First-principles data

Within r²SCAN+rVV10 shifted to the HSE06 gap, Na2Pb3Br8 in C2/m is found to have a direct absorption onset at α = 1 μm⁻¹ of 3.94 eV, a calculated absorption threshold measured from the band-gap energy of 0.13 eV, a direct absorption onset at α = 10 μm⁻¹ of 4.34 eV, an α_dir(589 nm) of 0.00 per μm and an ideal solar cell efficiency η (thickness L = 0.5 μm, direct absorption) of 0.1 %.
Within r²SCAN+U shifted to the HSE06 gap, KRa2Ni2F9 in R3m is found to have a direct absorption onset at α = 1 μm⁻¹ of 6.43 eV, a calculated absorption threshold measured from the band-gap energy of 0.11 eV, a direct absorption onset at α = 10 μm⁻¹ of 6.73 eV, an α_dir(589 nm) of 0.00 per μm and an ideal solar cell efficiency η (thickness L = 0.5 μm, direct absorption) of 0.0 %.
rhombohedral LiBa3SbO6 in #167 was studied in r²SCAN shifted to the HSE06 gap, where its direct absorption onset at α = 1 μm⁻¹ equals 5.31 eV, its calculated absorption threshold measured from the band-gap energy equals 0.42 eV, its direct absorption onset at α = 10 μm⁻¹ equals 5.75 eV, its α_dir(589 nm) equals 0.00 per μm and its ideal solar cell efficiency η (thickness L = 0.5 μm, direct absorption) equals 0.0 %.
Li8N2Te in I41md was studied in r²SCAN shifted to the HSE06 gap, where its direct absorption onset at α = 1 μm⁻¹ equals 3.56 eV, its calculated absorption threshold measured from the band-gap energy equals 0.17 eV, its direct absorption onset at α = 10 μm⁻¹ equals 3.75 eV, its α_dir(589 nm) equals 0.00 per μm and its ideal solar cell efficiency η (thickness L = 0.5 μm, direct absorption) equals 1.0 %.